Calculated properties

Task: estimate the r2SCAN+rVV10 result for Hf3InS6 (C2/m, no. 12) (metal: Zn, role: anode).
Answer: gravimetric Zn capacity (0.05 V lower cut-off) 0 mAh/g